Calculated properties

| formula | symmetry | case | theory | remark | result |
|---|---|---|---|---|---|
| tungsten digermanide (WGe2) | I4/mmm, No. 139 | biaxially strained by +2.4% in the (110) plane, cell otherwise fixed | r2SCAN | - | electronic DOS in a window of about ±0.2 eV centered on the Fermi energy 0.258 states/eV per atom; mean carrier speed at the Fermi energy 4.507 10⁵ m/s; strain energy per atom 24.96 meV atom⁻¹; average in-plane stress (σxx + σyy)/2 (tensile > 0) 10.26 GPa |
| Al1 Mo5 V4 | P4/mmm, No. 123 | - | PBEsol | - | electronic DOS in a window of about ±0.2 eV centered on the Fermi energy 1.004 states/eV per atom |
| In2 La3 Zn1(101) surface | P4/mmm, No. 123 | 10.8 Å slab | HSE06 | - | electronic DOS in a window of about ±0.2 eV centered on the Fermi energy 0.696 states/eV per atom |
| Nb3 Rh1 | Fm-3m, No. 225 | - | PBEsol | - | electronic DOS in a window of about ±0.2 eV centered on the Fermi energy 0.655 states/eV per atom; mean carrier speed at the Fermi energy 3.765 10⁵ m/s; orientationally averaged unscreened plasma frequency 4.457 eV; ρ × λ (directional average) 12.18 10⁻¹⁶ Ω m² |
| Ag1 W1(010) surface | Cmme, No. 67 | 8.9 Å slab | HSEsol | - | electronic DOS in a window of about ±0.2 eV centered on the Fermi energy 0.353 states/eV per atom |
| Co1 Sn1 Ti1(010) surface | Pnma, No. 62 | 8.1 Å slab | r2SCAN+rVV10 | - | electronic DOS in a window of about ±0.2 eV centered on the Fermi energy 0.952 states/eV per atom |
| VGeSi | I4mm | - | LDA | - | electronic DOS in a window of about ±0.2 eV centered on the Fermi energy 0.411 states/eV per atom; mean carrier speed at the Fermi energy 4.910 10⁵ m/s; GH 130.7 GPa; VRH-averaged elastic modulus E 313.2 GPa; elastic constant C11 261.1 GPa; elastic constant C12 153.6 GPa |
| As1 Fe1 In1 N1 | R3m, No. 160 | - | PBEsol | - | electronic DOS in a window of about ±0.2 eV centered on the Fermi energy 0.679 states/eV per atom; maximum atom-resolved spin moment 1.831 Bohr magnetons |
| Pd3 Zn1 | P-6m2, No. 187 | fixed Cu3Zn cell | optB86b-vdW | - | electronic DOS in a window of about ±0.2 eV centered on the Fermi energy 0.754 states/eV per atom; mean carrier speed at the Fermi energy 4.630 10⁵ m/s |
| Pd1 Si5 V4 | P4/mmm, No. 123 | - | HSE06 | - | electronic DOS in a window of about ±0.2 eV centered on the Fermi energy 0.533 states/eV per atom |
| Al5 Co2 Ni1 Ru2 | - | (11-20) film, thickness: approx. 8 Å, indexing: ordered cell, substitution: Ga for outermost Al | PBEsol | - | electronic DOS in a window of about ±0.2 eV centered on the Fermi energy 0.681 states/eV per atom |
| In1 Ir1 Rh6 | P4/mmm, No. 123 | +3% [001] uniaxial strain | HSE06 | - | electronic DOS in a window of about ±0.2 eV centered on the Fermi energy 0.594 states/eV per atom |
| Al2SbAs | P4/mmm | - | TM | - | electronic DOS in a window of about ±0.2 eV centered on the Fermi energy 0.504 states/eV per atom; mean carrier speed at the Fermi energy 6.196 10⁵ m/s |
| MnP-type iridium monosilicide | Pnma, No. 62 | +1% (001) biaxial strain | WC | - | electronic DOS in a window of about ±0.2 eV centered on the Fermi energy 0.473 states/eV per atom |
| Nb5 Pd2 | I4/mmm, No. 139 | - | r2SCAN | - | electronic DOS in a window of about ±0.2 eV centered on the Fermi energy 0.862 states/eV per atom; GH 45.75 GPa; VRH-averaged elastic modulus E 126.8 GPa; elastic constant C11 242.3 GPa; elastic constant C12 175.9 GPa; elastic constant C13 143.3 GPa |
| Bi4 Cd5 Sr1 | P-3m1, No. 164 | +0.5% [11-20] uniaxial strain | vdW-DF | - | electronic DOS in a window of about ±0.2 eV centered on the Fermi energy 0.269 states/eV per atom |
| Au1 Co4 Sn5 | P4/mmm, No. 123 | - | r2SCAN | - | electronic DOS in a window of about ±0.2 eV centered on the Fermi energy 0.530 states/eV per atom; degree of spin polarisation around EF -13.11 %; maximum atom-resolved spin moment 1.008 Bohr magnetons |
| Hf7 Mo1 | P4/mmm, No. 123 | - | MS0 | - | electronic DOS in a window of about ±0.2 eV centered on the Fermi energy 1.417 states/eV per atom |
| ScCu2Al3 | P6/mmm | - | LDA | - | electronic DOS in a window of about ±0.2 eV centered on the Fermi energy 0.297 states/eV per atom; GH 84.71 GPa; VRH-averaged elastic modulus E 205.1 GPa; elastic constant C11 214.6 GPa; elastic constant C12 55.36 GPa; elastic constant C13 67.69 GPa |
| W2 Zr3 | I4/mmm, No. 139 | -1.6% [001] uniaxial strain | r2SCAN+SOC | - | electronic DOS in a window of about ±0.2 eV centered on the Fermi energy 1.419 states/eV per atom; strain energy per atom 0.986 meV atom⁻¹; axial stress under uniaxial loading (tensile positive) -0.988 GPa |
| Al2 La6 N1 O1 | Fm-3m, No. 225 | -2% (110) biaxial strain | M11-L | doubtful | electronic DOS in a window of about ±0.2 eV centered on the Fermi energy 0.473 states/eV per atom |
| Ge1 Pb5 Sn2 | R3m, No. 160 | - | TM | - | electronic DOS in a window of about ±0.2 eV centered on the Fermi energy 0.251 states/eV per atom |
| C15 TiCo2 | - | +2% (110) biaxial strain | LDA | - | electronic DOS in a window of about ±0.2 eV centered on the Fermi energy 1.452 states/eV per atom |
| Ni3In2Bi | P6/mmm | +2.25% biaxial strain in the (0001) plane | HSE03 | - | electronic DOS in a window of about ±0.2 eV centered on the Fermi energy 0.440 states/eV per atom |